Calculated properties

TiTaCo3Cu (space group No. 160); PBEsol; cell volume V (hexagonal axes): 219.9 Å³; number of formula units Z: 3
LiNb2S4 (space group No. 164); r2SCAN; unit cell volume (7 atoms): 124.3 Å³
KTlBiF6 (space group No. 65); r2SCAN; cell volume V (36 atoms): 588.6 Å³
Nb4W2AgCu (space group No. 166); HSE06; unit cell volume (hexagonal axes, Z = 3): 400.5 Å³
bcc vanadium metal; LDA; unit cell volume: 25.15 Å³; number of atoms in the cell: 2
Zr2TiO6 (space group P42/mnm); r2SCAN; cell volume (18 atoms): 216.2 Å³
SnGe (space group F-43m); PBE; unit cell volume: 240.8 Å³; number of atoms in the cell: 8
Li2MgZrO4 (space group No. 119); r2SCAN+rVV10; unit cell volume: 157.0 Å³; number of formula units Z: 2
CdZn5Te6 (space group P3m1); PBE; unit cell volume (12 atoms): 367.1 Å³
HfTa2O6 (space group No. 164); SevenNet-0 (machine-learned potential); unit cell volume (9 atoms): 95.59 Å³
InGa2AlO6 (space group Pna21); PBEsol; unit-cell volume (40 atoms): 431.6 Å³
Gd2Ni2O5 (space group No. 11); r2SCAN+U; unit cell volume: 216.2 Å³; number of formula units Z: 2
ordered AlAs0.5Sb0.5 (space group No. 156); SevenNet-0+D3(BJ) (machine-learned potential); unit cell volume: 102.9 Å³; number of atoms in the cell: 4
MnNb12O11 (space group No. 139); r2SCAN; volume of the unit cell (48 atoms): 622.1 Å³; volume per atom: 12.96 Å³
CeScNi4 (space group No. 216); r2SCAN; unit cell volume: 343.7 Å³; number of formula units Z: 4; volume per atom: 14.32 Å³
rock salt vanadium(IV) carbide (space group No. 225); GFN1-xTB (tight binding); unit cell volume: 70.35 Å³; number of formula units Z: 4